Compound & Symmetry & Functional & Result \\
\hline
triclinic C$_6$N$_3$S$_2$F$_8$ & #2 & r2SCAN+rVV10 & nearest neighbours (C–N) 1.15 Å; nearest neighbours (C–F) 1.34 Å; nearest neighbours (N–S) 1.63 Å \\
triclinic C$_{16}$H$_{12}$Ag$_2$N$_8$ & #2 & r2SCAN+rVV10 & nearest neighbours (C–H) 1.09 Å; nearest neighbours (C–N) 1.16 Å; nearest neighbours (C–C) 1.39 Å; nearest neighbours (Ag–N) 2.21 Å \\
tetragonal La$_9$InAl$_2$ & #123 & r2SCAN meta-GGA & nearest neighbours (La–Al) 3.51 Å; nearest neighbours (La–La) 3.52 Å; nearest neighbours (La–In) 3.55 Å \\
orthorhombic La$_5$Co$_6$ & #65 & r2SCAN meta-GGA & nearest neighbours (Co–Co) 2.25 Å; nearest neighbours (La–Co) 3.02 Å \\
Ga$_{6}$Fe$_{6}$Ho & Immm & r2SCAN meta-GGA & nearest neighbours (Fe–Fe) 2.49 Å; nearest neighbours (Fe–Ga) 2.53 Å; nearest neighbours (Ho–Ga) 2.84 Å \\
rhombohedral SrPd$_2$Ag & #166 & r2SCAN meta-GGA & nearest neighbours (Pd–Ag) 2.76 Å; nearest neighbours (Sr–Pd) 3.15 Å; nearest neighbours (Sr–Ag) 3.23 Å \\
hexagonal BaSrHg$_4$ & #191 & r2SCAN meta-GGA & nearest neighbours (Hg–Hg) 2.94 Å; nearest neighbours (Sr–Hg) 3.48 Å; nearest neighbours (Ba–Hg) 3.68 Å \\
monoclinic YNiF$_5$ & #15 & r2SCAN+U & nearest neighbours (Ni–F) 1.96 Å; nearest neighbours (Y–F) 2.13 Å \\